First-principles data

r2SCAN meta-GGA run on Ti4Co2Ni3 (C2/m) finished: states at the Fermi level per eV per atom of its element (Ti 3d) = 0.81, states at the Fermi level per eV per atom of its element (Co 3d) = 0.36, states at the Fermi level per eV per atom of its element (Ni 3d) = 0.39
r2SCAN with HSE06 band edges run on Zn2SnO4 (P4122), Al on Sn's site finished: transition level below conduction band (+1/0) = 2.73 eV, transition level above valence band (0/-1) = 1.26 eV, transition level below conduction band (0/-1) = 2.00 eV
HSE06 hybrid DFT run on HfVAu4 (P4/mmm), (101) surface, 9.6 Å film finished: density of states within about 0.2 eV of the Fermi level = 0.346 states/eV per atom, spin polarisation near the Fermi level = 0.35 %, largest spin moment on one atom = 2.607 μB
r2SCAN meta-GGA run on TiCoSi (210) (Pnma) finished: work function = 4.62 eV
r2SCAN meta-GGA run on Sc2ZrAl6 (P6/mmm) finished: nearest neighbours (Al–Al) = 2.56 Å, nearest neighbours (Sc–Al) = 3.02 Å, nearest neighbours (Zr–Al) = 3.02 Å
r2SCAN+SOC run on Ba3CdTa2O9 (P-3m1), electrons finished: Seebeck coefficient at 300 K (doping 1e+18 per cm³) = -536 μV/K, Seebeck coefficient at 300 K (doping 1e+19 per cm³) = -340 μV/K, Seebeck coefficient at 300 K (doping 1e+20 per cm³) = -166 μV/K, Seebeck coefficient at 300 K (doping 1e+21 per cm³) = -83 μV/K
r2SCAN meta-GGA run on Sc3CoGa2 (Pnma) finished: field gradient Vzz (Co) = 8.18 ×10²¹ V/m², field gradient's asymmetry (Co) = 0.08, quadrupole coupling size (Co) = 83.1 MHz, highest NQR line (Co) = 17.8 MHz
WC run on Ge3Sn (P-6m2) finished: calculated band gap = 0.00 eV
r2SCAN meta-GGA run on double perovskite NaLa2TaO6, sheared by +2.25% between the [010] and [100] axes finished: calculated band gap = 4.53 eV
PET-OMAD-S (machine-learned potential) run on Y2TaNbO8 (C2) finished: transverse speed of sound in a polycrystal = 3.276 km/s, elastic Debye temperature = 474.9 K
r2SCAN+rVV10 shifted to the HSE06 gap run on C12H17NOZn (P-1) finished: refractive index at long wavelengths = 1.84, electronic permittivity = 3.39, refractive index at 589 nm = 1.96, birefringence at long wavelengths = 0.487, birefringence at 589 nm = 0.668, Abbe number = 6.4
r2SCAN meta-GGA run on BaLa3Se4 (P63/mmc) finished: plasma energy in r2SCAN = 3.49 eV, resistivity at 300 K of a square wire 8 nm wide in r2SCAN = 54.7 μΩ cm, phonon-limited resistivity at 77 K by Ziman's formula = 8.36 μΩ cm, Drude lifetime of the electrons at 300 K in r2SCAN = 9.6 fs, rise of the phonon-limited resistivity with temperature at 300 K in r2SCAN = 0.346 % per K, ratio of the highest to the lowest resistivity by direction in r2SCAN = 1.66